Calculated properties

r2SCAN run on Os-doped Ru at 400 K finished: free energy change per solute atom on segregation from the bulk to grain boundaries = -0.034 eV, solute segregation energy at the strongest trapping site = -0.021 eV, change in crystal volume due to one solute atom = 0.523 Å3